TaV4Sb4 (I4/m)
functional: r2SCAN
energy above hull: 37 meV/atom
cohesive energy: 4.32 eV/atom
states at Fermi level: 0.41 per eV per atom
unenhanced Sommerfeld coefficient: 8.64 mJ/(mol K²)
density: 8.06 g/cm³
formation energy with spin-orbit coupling: -0.224 eV/atom

CaCd2As2 (P-3m1)
functional: PBEsol
lowest optical phonon at the zone centre (negative if imaginary): 63.75 cm⁻¹
mean linear thermal expansion coefficient at 300 K: 15.24 10⁻⁶/K
thermal expansion coefficient across the c axis at 300 K: 12.73 10⁻⁶/K
thermal expansion coefficient along the c axis at 300 K: 20.27 10⁻⁶/K
mean Grüneisen parameter at 300 K: 1.495
heat capacity at constant pressure at 300 K: 122.85 J/(mol K)